Within r2SCAN+rVV10, BaP3 (C2/m) (at 300 K) is found to have a cubic forces at classical thermal displacements percent of harmonic of 18, a four phonon percent of heat carrying phonons scattering of 5 and a tunnelling percent of conductivity of 2.
Within r2SCAN+rVV10, rhombohedral CdIn4As4Se (R3m) (absolute temperature 300 K) is found to have a cubic forces at classical thermal displacements percent of harmonic of 19, a four phonon percent of heat carrying phonons scattering of 24 and a tunnelling percent of conductivity of 1.
RbVF4·2H2O (C2/c) (at 300 K) was studied in r2SCAN+U, where its cubic forces at classical thermal displacements percent of harmonic equals 22.
monoclinic HfV2O6 (C2/m) (absolute temperature 300 K) was studied in r2SCAN+U, where its cubic forces at classical thermal displacements percent of harmonic equals 15, its four phonon percent of heat carrying phonons scattering equals 8 and its tunnelling percent of conductivity equals 5.
monoclinic RbCr5S8 (C2/m) (absolute temperature 600 K) was studied in r2SCAN meta-GGA, where its cubic forces at classical thermal displacements percent of harmonic equals 23, its four phonon percent of heat carrying phonons scattering equals 17 and its tunnelling percent of conductivity equals 9.
tetragonal calcium hydride iodide (P4/nmm) (absolute temperature 600 K) was studied in r2SCAN+rVV10, where its cubic forces at classical thermal displacements percent of harmonic equals 28, its four phonon percent of heat carrying phonons scattering equals 12 and its tunnelling percent of conductivity equals 7.
Within r2SCAN meta-GGA, AgPd(SO4)2 (C2/m) (at 300 K) is found to have a cubic forces at classical thermal displacements percent of harmonic of 14.
Within r2SCAN meta-GGA, monoclinic Ba2LaAg5S6 (C2/m) (absolute temperature 300 K) is found to have a cubic forces at classical thermal displacements percent of harmonic of 25, a four phonon percent of heat carrying phonons scattering of 20 and a tunnelling percent of conductivity of 29.
tetragonal Rb2HgO2 (I4/mmm) (absolute temperature 300 K) was studied in r2SCAN meta-GGA, where its cubic forces at classical thermal displacements percent of harmonic equals 24, its four phonon percent of heat carrying phonons scattering equals 15 and its tunnelling percent of conductivity equals 6.
Within r2SCAN+rVV10, rhombohedral TlDySe2 (R-3m) (absolute temperature 600 K) is found to have a cubic forces at classical thermal displacements percent of harmonic of 29, a four phonon percent of heat carrying phonons scattering of 30 and a tunnelling percent of conductivity of 14.
tetragonal SrGaAlSe4 (P4/nbm) (absolute temperature 600 K) was studied in r2SCAN+rVV10, where its cubic forces at classical thermal displacements percent of harmonic equals 24, its four phonon percent of heat carrying phonons scattering equals 14 and its tunnelling percent of conductivity equals 11.
tetragonal RbLiZn2O3 (P42/mnm) (absolute temperature 300 K) was studied in r2SCAN meta-GGA, where its cubic forces at classical thermal displacements percent of harmonic equals 24, its four phonon percent of heat carrying phonons scattering equals 9 and its tunnelling percent of conductivity equals 7.